Computed values

| Crystal | Space group | Theory | Result |
|---|---|---|---|
| BaSiB2O6 | P21/c | r²SCAN | cell volume V (Z = 4) 452.0 Å³ |
| hexagonal InGaO3 | - | r2SCAN+rVV10 | cell volume V (10 atoms) 114.2 Å³ |
| TiV2O7 | C2 | r²SCAN | cell volume V 267.0 Å³; number of formula units Z 2 |
| SrCa4Si2 | P2_1/m | r²SCAN | cell volume V (28 atoms) 876.7 Å³; volume per atom 31.31 Å³ |
| Al3PAs2 | P3m1 | LDA | cell volume V 129.5 Å³; number of atoms in the cell 6; volume per atom 21.59 Å³ |
| TiNbWN3 | P-6 | GGA-PBEsol | cell volume V (Z = 1) 59.96 Å³; volume per atom 9.994 Å³ |
| Pb2PtO4 | Pbam | r²SCAN | cell volume V (Z = 4) 462.3 Å³ |
| AlB3As4 | P-6m2 | r2SCAN+rVV10 | cell volume V (Z = 1) 167.4 Å³ |
| PdF2 | R-3m | r²SCAN | cell volume V (hexagonal axes, 9 atoms) 112.5 Å³ |
| RuCu | Amm2 | AM05 | cell volume V (Z = 6) 148.9 Å³ |
| Zn2SnSiSb2P2 | P1 | HSE06 | cell volume V 198.7 Å³; number of formula units Z 1 |
| Ta4WC5 | R-3m | PET-MAD-S 1.6 (machine-learned potential) | cell volume V (hexagonal axes) 328.1 Å³; number of atoms in the cell 30 |
| Cu2ZnGeS2Se2 | Fmm2 | r2SCAN+D3(BJ)-ATM | cell volume V 634.7 Å³; number of formula units Z 4; volume per atom 19.83 Å³ |
| In5B2Sb7 | I-4m2 | r²SCAN | cell volume V (28 atoms) 835.9 Å³ |
| InS | P6_3/mmc | PET-MAD-S 1.6+D3(BJ) (machine-learned potential) | cell volume V (Z = 4) 210.8 Å³ |
| HfTiNbN3 | P3m1 | optB88-vdW | cell volume V (6 atoms) 64.17 Å³; volume per atom 10.70 Å³ |